DFT results

CaTiIrO₆ in P2₁ | r2SCAN+rVV10 | density: 5.84 g/cm³ | energy above competing phases: 92 meV/atom | cohesive energy: 5.73 eV/atom | states at Fermi level: 0.13 per eV per atom
rutile germanium(IV) oxide in P4₂/mnm, +0.8% uniaxial strain along [100] | DFT-PBE | lowest optical phonon at the zone centre (negative if imaginary): 152.9 cm⁻¹
Ni2TlS2 in I4/mmm | PET-OMAD-S (machine-learned potential) | bulk modulus: 56 GPa
CdTe (cadmium(II) telluride), +1% biaxial strain in the (001) plane | DFT-PBEsol | calculated band gap: 0.55 eV [experiment: unstrained CdTe (zincblende, F-43m): band gap = 1.43 eV (298 K)]
Na2B2O3(OH)2 in P2/c | HSE06, of the electrons alone, at long wavelengths | birefringence: 0.164 | refractive index: 1.504
NaAuTe in P63/mmc | r2SCAN+rVV10 | bulk modulus: 39 GPa
LaU₂Te₆ in Immm | DFT-PBE | volume: 32.3 Å³ per atom
La₃MgO in Pm3̄m | DFT (r2SCAN) | net moment: 0.00 μB per atom